r2SCAN+rVV10 predicts that Pd₂S (space group P2₁2₁2, No. 18) has a cell volume (66 atoms) of 1101 Å³ and a volume per atom of 16.68 Å³.
DFT (r2SCAN) predicts that NiPd₄Al (space group Cmmm, No. 65) has a volume of the conventional unit cell of 166.8 Å³ and a number of atoms in the cell of 12.
DFT (r2SCAN) predicts that La₃Y₃InGa₂Ge₃ (space group C2, No. 5) has a unit cell volume (Z = 2) of 630.3 Å³ and a volume per atom of 26.26 Å³.
r2SCAN+rVV10 predicts that Zr5Te4 (space group I4/m) has a unit cell volume (Z = 2) of 451.1 Å³ and a volume per atom of 25.06 Å³.
DFT (r2SCAN) gives PbCd₂SeTe₂ (space group P3m1, No. 156) a volume of the unit cell of 218.3 Å³ and a number of atoms in the cell of 6.
MS0 predicts that Be₄IrIn (space group F4̄3m, No. 216) has a unit cell volume of 252.8 Å³ and a number of formula units Z of 4.
PET-OMat-S (machine-learned potential) gives GaBAsSb (space group R3m, No. 160) a volume of the unit cell (hexagonal axes, 12 atoms) of 252.4 Å³ and a volume per atom of 21.03 Å³.
DFT (r2SCAN) gives Cu3Pd5Sn3 (space group Cm) a cell volume V (Z = 2) of 342.6 Å³.
r2SCAN+rVV10 gives TlAgB₂Cl₈ (space group R3̄, No. 148) a cell volume V (hexagonal axes) of 806.4 Å³, a number of atoms in the cell of 36 and a volume per atom of 22.40 Å³.
DFT (PBEsol) predicts that Ti₁₀PdPt (space group C2/m, No. 12) has a cell volume (24 atoms) of 382.5 Å³.
DFT (PBE) predicts that Cs₂NaAu (space group R3̄m, No. 166) has a unit cell volume (hexagonal axes) of 746.2 Å³, a number of atoms in the cell of 12 and a volume per atom of 62.18 Å³.
optPBE-vdW gives Sc₂SbSe (space group P6̄m2, No. 187) a conventional cell volume of 95.22 Å³, a number of atoms in the cell of 4 and a volume per atom of 23.81 Å³.
DFT (r2SCAN) predicts that La₃CuO₅ (space group R3m, No. 160) has a unit-cell volume (hexagonal axes) of 469.5 Å³ and a number of formula units Z of 3.
SevenNet-l3i5 (machine-learned potential) gives ilmenite CoMnO₃ a unit cell volume (hexagonal axes) of 303.0 Å³ and a number of atoms in the cell of 30.
DFT (PBEsol) predicts that TiGeSi (space group C2/c, No. 15) has a cell volume V (12 atoms) of 176.1 Å³ and a volume per atom of 14.68 Å³.
LAK gives α-thorium dicarbide a volume of the unit cell (12 atoms) of 194.6 Å³.
r2SCAN+rVV10 gives Ta7Co4B7Te2 (space group Cm) a unit cell volume (Z = 2) of 524.4 Å³ and a volume per atom of 13.11 Å³.
SevenNet-l3i5 (machine-learned potential) predicts that MgSn2S2Se (space group Immm) has a unit-cell volume (Z = 2) of 282.2 Å³.
r2SCAN+rVV10 gives LiCaBiSe₃ (space group Cm, No. 8) a unit cell volume of 297.8 Å³ and a number of formula units Z of 2.
DFT (r2SCAN) predicts that Au₂InGa₂ (space group P6₃/mmc, No. 194) has a unit cell volume of 201.6 Å³ and a number of formula units Z of 2.
r2SCAN+SOC predicts that CsLiPtF₆ (space group P312, No. 149) has a conventional cell volume of 160.2 Å³ and a number of atoms in the cell of 9.
DFT (PBEsol) predicts that MoMn₃Se₄ (space group P4̄3m, No. 215) (remark: doubtful) has a volume of the unit cell of 166.1 Å³, a number of formula units Z of 1 and a volume per atom of 20.76 Å³.
r2SCAN+rVV10 predicts that Cs2SrCaCl6 (space group Fm-3m) has a volume of the unit cell of 1324 Å³ and a number of atoms in the cell of 40.
optB88-vdW predicts that rock-salt SrO (space group Fm-3m) has a unit cell volume of 138.7 Å³ and a number of formula units Z of 4.